Simulation summary

compound	symmetry	system	functional	remark	result	measured
LaFe2Al2B	No. 123	-	DFT-r2SCAN	-	colour CIELAB (L*) 73; colour CIELAB (a*) -1; colour CIELAB (b*) 1; colour CIELAB (C*) 1	-
LaMgIrSi2	No. 119	-	DFT-r2SCAN	-	interband ε2 (3 eV) 13; interband ε2 (5 eV) 9.3	-
Fm-3m GeTe(110) on P42/nmc HfO2(001), fit 2	-	-	r²SCAN+rVV10	-	work of separation 0.324 J/m²; shortest distance across 2.38 Å; interface dipole -0.0381 eV	-
Ta2MoN3	No. 187	neutral missing N atom (VN) (next to 6 Ta), 24-atom host supercell	DFT-PBEsol	-	density of states within about 0.4 eV of the Fermi level 0.372 states/eV per atom	-
IrNb4S8	No. 194	-	DFT-r2SCAN	-	states at Fermi level with spin-orbit coupling 0.24 per eV per atom; cohesive energy with spin-orbit coupling 5.43 eV/atom	-
BaMoO4	C2/c	Ca substituting for Mo, 1 in 4	DFT-HSE06	doubtful	computed widest gap near the Fermi level 2.876 eV	undoped BaMoO4 (scheelite, I41/a): optical gap 4.5 eV (powder, ball-milled 5 h at 500 rpm, crystallite size 24 nm, UV-Vis absorption)
CrMn3Co4	No. 139	-	r²SCAN + spin-orbit coupling	-	spin magnetisation 1.58 T	-
Li4SrP2	No. 166	La on the Sr site (LaSr)	DFT-HSE06	-	transition level above valence band (+1/0) 1.62 eV; transition level below conduction band (+1/0) 0.03 eV	-
Sr5La2Sc2Ti4V2Sb2O17	No. 139	-	DFT-r2SCAN	-	shear modulus 74 GPa; Young's modulus 186 GPa	-
D019 Fe3Ge	No. 194	T/K = 600	DFT-r2SCAN	-	median free path (heat carriers) 2.6 nm; median speed (heat carriers) 2.3 km/s; median lifetime (heat carriers) 1.1 ps	-
Ca3SnI2	No. 71	-	r²SCAN+rVV10	-	energy above hull 66 meV/atom; cohesive energy 3.42 eV/atom; density 3.94 g/cm³; formation energy with spin-orbit coupling -1.240 eV/atom	-
ZrPd	No. 63	-	r²SCANh	-	lattice constant a 3.334 Å; lattice constant b 10.451 Å; lattice constant c 4.342 Å	-
Li2PdTeO6	No. 34	-	DFT-HSE06	-	computed least direct gap 3.18 eV; computed band gap with spin-orbit coupling 3.19 eV; computed least direct gap with spin-orbit coupling 3.19 eV	-
AlSbSe	Cm	-	DFT-HSE06	-	computed smallest direct gap 2.260 eV	-
Dy3Cu3Sb4	I-43d	-	DFT-r2SCAN	-	electrons per atom (filled shells, Dy 5d) 2.2; band centre from the valence band top (filled shells, Dy 5d) -2.83 eV; electrons per atom (filled shells, Cu 3d) 9.7; band centre from the valence band top (filled shells, Cu 3d) -3.59 eV; electrons per atom (filled shells, Sb 5s) 1.6; band centre from the valence band top (filled shells, Sb 5s) -9.57 eV	-
Ba2Pt6GeAs(11-20)	No. 166	film thickness 10.0 Å	DFT-HSE06	-	density of states within about 0.2 eV of the Fermi level 0.255 states/eV per atom	-
Mg(VO)2(PO4)2	No. 12	-	r²SCAN+U	-	mean spins with what they induce (V) 1 μB	-
α-trisilicon tetranitride	No. 159	interstitial P atom (P_{i}), defect formation energy minimized over growth conditions	r²SCAN with HSE06 band edges	further charges may be stable	formation energy with Fermi level at valence band top (charge +3) 0.19 eV; formation energy with Fermi level at valence band top (charge +2) 0.85 eV; formation energy with Fermi level at valence band top (charge +1) 2.83 eV; formation energy with Fermi level at valence band top (charge 0) 5.36 eV; formation energy with Fermi level at valence band top (charge -1) 8.86 eV; formation energy with Fermi level at valence band top (charge -2) 13.79 eV	-
Mg2PtZn	No. 194	-	DFT-HSE06	-	density of states within about 0.2 eV of the Fermi level 0.424 states/eV per atom	-
Na6PuO6	R-3	-	DFT-r2SCAN	-	net magnetic moment 0.15 μB per atom	-
Ca2PI(10-14) grown on SrTiO3(100)	-	-	r²SCAN+rVV10	-	work of separation 0.96 J/m²; shortest distance across 2.31 Å; interface dipole -0.17 eV	-
Y3IrAg	No. 69	-	DFT-r2SCAN	-	volume 24.5 Å³ per atom	-
C16H14CuN8	No. 14	-	r²SCAN+rVV10	-	energy above hull 197 meV/atom; cohesive energy 5.08 eV/atom; density 1.81 g/cm³	-
Li5Au5Ge2	No. 166	-	DFT-r2SCAN	-	states at the Fermi level 0.28 per eV per atom	-
MoP2O8	P21212	-	DFT-r2SCAN	-	refractive indices for light polarised (along a) 1.712; refractive indices for light polarised (along b) 1.771; refractive indices for light polarised (along c) 1.686	-
SrY2GeN4	No. 63	electron transport	HSE06 + spin-orbit coupling	-	highest power factor over relaxation time (with a coefficient of at least 100 microvolt per K, 300 K) 3.6 ×10¹⁰ W/(m K² s); highest power factor over relaxation time (with a coefficient of at least 100 microvolt per K, 600 K) 11 ×10¹⁰ W/(m K² s); highest power factor over relaxation time (with a coefficient of at least 100 microvolt per K, 900 K) 23 ×10¹⁰ W/(m K² s)	-
S-FAP	No. 176	-	r²SCAN shifted to the HSE06 gap	-	refractive index at long wavelengths 1.63; electronic permittivity 2.67; refractive index at 589 nm 1.65; birefringence at long wavelengths 0.000; birefringence at 589 nm 0.000; Abbe number 77	refractive index 1.63 (hexagonal, single crystal, average index)
Rb7NbBi2Sb2	P21	-	r²SCAN+rVV10	-	density 4.37 g/cm³; energy above competing phases 37 meV/atom; cohesive energy 2.40 eV/atom	-
Sc8CSe4S3	No. 166	-	DFT-r2SCAN	metallic, and in good metals electrons carry most of the heat	bulk over shear modulus 1.48; longitudinal sound speed 6.54 km/s; transverse sound speed 3.89 km/s; mean sound speed 4.31 km/s; Debye temperature 486 K; minimum lattice thermal conductivity 1.1 W/(m K)	-
Y2Fe3Ir2B4	No. 69	-	DFT-r2SCAN	-	electrons per atom (filled shells, Y 4d) 2.0; band centre from the Fermi level (filled shells, Y 4d) -3.11 eV; electrons per atom (filled shells, Fe 3d) 6.9; band centre from the Fermi level (filled shells, Fe 3d) -2.15 eV; electrons per atom (filled shells, Ir 5d) 7.8; band centre from the Fermi level (filled shells, Ir 5d) -3.67 eV	-
V4W3Fe	No. 123	-	r²SCAN + spin-orbit coupling	-	orbital moments (spins along c, Fe) 0.049 μB; orbital moments (spins along a, Fe) 0.058 μB	-
AgCoF6	No. 2	-	r²SCAN+U+rVV10	-	mean electron effective mass 5.10 electron masses	-